| formula | symmetry | system | method | result |
|---|---|---|---|---|
| Ba3ThTe7 | Imm2 | - | r2SCAN+rVV10 | calculated direct gap E_g,dir with spin-orbit coupling included 0.35 eV |
| SrPd3O6 | Cmmm | - | TASK | calculated bandgap 0.0 eV |
| CsVOF3 | Pbam | at 300 K | r2SCAN+U | frequency at 90% cumulative lattice thermal conductivity for 100 nm grains 380 cm⁻¹ |
| C10H16Cl4N6Pd | P-1 | - | r2SCAN+rVV10 | C24 3.2 GPa; C25 0.0 GPa; C26 -1.5 GPa; C34 6.5 GPa; C35 -1.9 GPa; C36 -0.5 GPa |
| Cd5HgSe4Te2 | P3m1 | +4.5% strain along [11-20], no Poisson relaxation | DFT (PBEsol) | E_strained − E_unstrained 11.85 meV/atom; uniaxial stress (tension positive) 2.747 GPa |
| Zr2Te | Cmcm | biaxial ε_∥ = -3%, (010) plane | DFT (PBEsol) | calculated bandgap 0.0 eV |
| PbGe2O6 | P-31m | - | DFT (r2SCAN) | convex hull distance ΔE_hull 5 meV/atom; atomisation energy per atom 4.61 eV/atom; calculated density 7.67 g/cm³; SOC-corrected formation energy -1.508 eV/atom |
| chalcopyrite CuGaSe2 | - | - | DFT (r2SCAN) | specific heat capacity at 300 K 0.328 J/g·K |
| C12H18F4O6 | P21212 | - | hybrid DFT (HSE06) | calculated E_g^dir 7.07 eV; calculated band gap with SOC 7.04 eV |
| Ba2NiRuSi2 | P-4m2 | - | r2SCAN+rVV10 | quadrupole asymmetry parameter for nickel 0.00 |
| C49 ZrSi2 | - | under uniaxial strain of -3% in the [100] direction | DFT (PBEsol) | lowest ω_opt(Γ) (< 0 if imaginary) 159.8 cm⁻¹ |
| MgNi2O4 | I41/a | - | GW (G0W0 from HSE06) | VBM splitting between the two spin channels 0.94 eV; quasiparticle weight at the valence band maximum 0.73 |
| ScHfAg | C2/m | - | DFT (r2SCAN) | E_form -0.1 eV/atom |
| CsK2MoS4 | Fmm2 | - | r2SCAN+rVV10 | average volume per atom 30 A^3/atom |
| francisite (BiCu3O2(SeO3)2Cl) | - | - | r2SCAN+rVV10 and HSE06 | position of the strongest infrared absorption band 670 cm⁻¹; absolute infrared intensity of the most intense band 1729 km/mol; total infrared absorption intensity 7703 km/mol; maximum polar-mode LO frequency ω_LO 835 cm⁻¹ |
| pyrochlore Tm2Mn2O7 | - | - | r2SCAN+U | largest phonon frequency in the Brillouin zone 759 cm⁻¹; mean phonon frequency 382 cm⁻¹; T_D derived from the average phonon frequency 732 K; width of the widest forbidden frequency range between phonon bands 34 cm⁻¹; zero-point energy 71.0 meV/atom; gravimetric heat capacity at constant volume (298 K) 0.363 J/g·K |
| TiRhIr6 | Fm-3m | - | DFT (r2SCAN) | bare plasma frequency ω_pl 6.72 eV; r.m.s. Fermi speed 6.04 ×10⁵ m/s; ρλ 7.46 ×10⁻¹⁶ Ω m² |
| In3GaSeS3 | Pm | -3% biaxial strain in the (001) plane, other dimensions held | PET-OMat-S (machine-learned potential) | lowest ω_opt(Γ) (< 0 if imaginary) 37.65 cm⁻¹ |
| NaPaOSe2 | Cmcm | - | DFT (r2SCAN) | splitting of the top two valence bands 0.18 eV |
| Sr5Au5Zn2 | C2/m | - | DFT (r2SCAN) | bare plasma frequency ω_pl 3.46 eV; r.m.s. Fermi speed 5.01 ×10⁵ m/s; ρλ 22.9 ×10⁻¹⁶ Ω m²; minimum plasma energy ħω_p 3.31 eV; largest intraband plasma frequency 3.67 eV; electrical resistivity times electron mean free path (ρ·λ) for transport along the best axis 19.8 ×10⁻¹⁶ Ω m² |
| AmVS3 | Pnma | - | DFT (r2SCAN) | average volume per atom 19 A^3/atom |
| CaCuGe2 | Cmcm | (1 1 1) slab | DFT (r2SCAN) | surface energy 0.8 J/m² |
| Ni2MnGa | I4/mmm | (112) surface | DFT (r2SCAN) | surface energy 1.7 J/m² |
| KCdNpCl6 | P-31c | - | hybrid DFT (HSE06) | calculated bandgap 3.4 eV |